DFT results

* TiAl3-type VPt3: MACE-MPA-0 (machine-learned potential) unit-cell volume 119.7 Å³, number of atoms in the cell 8
* Sn3Se2S4 (space group P-1): MACE-MPA-0+D3(BJ) (machine-learned potential) unit-cell volume 209.1 Å³, number of formula units Z 1
* lanthanum oxytelluride (space group I4/mmm): PET-OMAD-S (machine-learned potential) unit-cell volume 212.2 Å³, number of atoms in the cell 10
* SnReS2Se2 (space group P-6m2): PBE+D3(BJ) unit-cell volume (Z = 1) 125.5 Å³, volume per atom 20.91 Å³
* W (space group Im-3m): GGA-PBE unit-cell volume (2 atoms) 32.07 Å³, volume per atom 16.04 Å³
* ZnCo2N2 (space group P-3m1): r²SCAN unit-cell volume 46.10 Å³, number of formula units Z 1
* Ca2RuIrGaSi (space group Pmm2): GGA-PBEsol unit-cell volume 121.2 Å³, number of formula units Z 1
* β-lead dioxide (space group P42/mnm): r²SCAN unit-cell volume (Z = 2) 85.11 Å³
* Sn6GeSi9 (space group R3m): RPBE unit-cell volume (hexagonal axes) 1296 Å³, number of formula units Z 3
* Rh3Pt2In6 (space group P4/mmm): GGA-PBE unit-cell volume 205.7 Å³, number of formula units Z 1
* CuS2Cl6 (space group P-1): r²SCAN+rVV10 unit-cell volume (9 atoms) 213.3 Å³
* FeCo (space group P-6m2): GGA-PBEsol unit-cell volume 19.64 Å³, number of formula units Z 1
* NaNCO (space group R3m): GGA-PBEsol unit-cell volume (hexagonal axes, 12 atoms) 171.3 Å³
* MgZnAl2 (space group Pnma): r²SCAN unit-cell volume (32 atoms) 561.0 Å³
* CaLaIrCu (space group Amm2): GGA-PBEsol unit-cell volume 181.5 Å³, number of formula units Z 2
* TlAg3Se2 (space group C2/m): MACE-MPA-0 (machine-learned potential) unit-cell volume 597.4 Å³, number of atoms in the cell 24
* beta-RbCuC2: GGA-PBEsol unit-cell volume (Z = 1) 96.65 Å³
* CoPdNi (space group I4mm): GGA-PBE unit-cell volume 74.96 Å³, number of formula units Z 2
* BaCaCdP2 (space group Cmc21): r²SCAN unit-cell volume (20 atoms) 533.7 Å³
* BaLi4Y4 (space group I4/mmm): r²SCAN unit-cell volume 560.4 Å³, number of atoms in the cell 18
* Na2IrAgH6 (space group P-3m1): r²SCAN unit-cell volume 125.2 Å³, number of formula units Z 1
* LiTiPb2O6 (space group R3): r²SCAN unit-cell volume (hexagonal axes) 378.3 Å³, number of formula units Z 3, volume per atom 12.61 Å³
* Cd5S3SeTe (space group Imm2): PET-OMat-S+D3(BJ) (machine-learned potential) unit-cell volume (20 atoms) 552.4 Å³
* Hf5TiRh4 (space group P4/mmm): GGA-PBEsol unit-cell volume 171.4 Å³, number of formula units Z 1
* SrCdBiF (space group P4/nmm): r²SCAN+D3(BJ)-ATM unit-cell volume 193.6 Å³, number of formula units Z 2
* TiNbSe4 (space group P2/m): r²SCAN+D3(BJ) unit-cell volume 130.7 Å³, number of formula units Z 1
* Ba3CaSn2O8 (space group P-3m1): HSE unit-cell volume 249.1 Å³, number of atoms in the cell 14
* Ti3Mo3PdAl (space group R3): EAM (force field) unit-cell volume (hexagonal axes) 407.8 Å³, number of atoms in the cell 24
* Pd2Au3In2Sn3 (space group P2/m): PET-OMat-S (machine-learned potential) (remark: doubtful: it relaxed to a cell whose proportions differ from the given one's by over 8%) unit-cell volume (10 atoms) 219.4 Å³, volume per atom 21.94 Å³
* LiBeP (space group F-43m): r²SCAN+rVV10 unit-cell volume (12 atoms) 153.8 Å³, volume per atom 12.82 Å³
* CdIn2GeN4 (space group Pmn21): r²SCAN+rVV10 unit-cell volume (Z = 2) 227.5 Å³
* In3GaP2As2 (space group Amm2): PET-MAD-S 1.6+D3(BJ) (machine-learned potential) unit-cell volume 404.3 Å³, number of atoms in the cell 16